First-principles data

Compound; Space group; Functional; Remark; Result
WMoCo6; P-6m2, hexagonal; MACE-MPA-0 (machine-learned potential); -; "conventional cell volume 92.60 Å³; number of formula units Z 1"
YNb2Ru3; P4/mmm, tetragonal; PBEsol; -; conventional cell volume (Z = 1) 100.1 Å³
MnSAt; Pmmn, orthorhombic; r²SCAN+rVV10; -; "conventional cell volume 161.8 Å³; number of formula units Z 2; volume per atom 26.96 Å³"
L12 MnZn3; Pm-3m; r2SCAN; -; "conventional cell volume 55.28 Å³; number of formula units Z 1"
KBF4; F-43m, cubic; PBE; -; "conventional cell volume 779.8 Å³; number of atoms in the cell 24"
Ti2Cu2P3; P63/mmc, hexagonal; r2SCAN; -; "conventional cell volume (14 atoms) 206.4 Å³; volume per atom 14.74 Å³"
Na2TiN2; P42/mcm, tetragonal; HSEsol; -; "conventional cell volume 180.7 Å³; number of atoms in the cell 10; volume per atom 18.07 Å³"
CoPtCu2; Pmmm, orthorhombic; SevenNet-0 (machine-learned potential); doubtful: it relaxed to a cell whose proportions differ from the given one's by over 8%; conventional cell volume (4 atoms) 51.84 Å³